formula & symmetry & method & result \\
\hline
LiMnP & P4/nmm & DFT (r2SCAN) & largest atomic moment 3.55 μB; magnetisation 0.00 T; lead of parallel spins over the best other order -432 meV per magnetic atom \\
hexagonal CaBeSi & No. 187 & r²SCAN with the coupling to phonons & Sommerfeld coefficient γ in r2SCAN 3.46 mJ/(mol K²) \\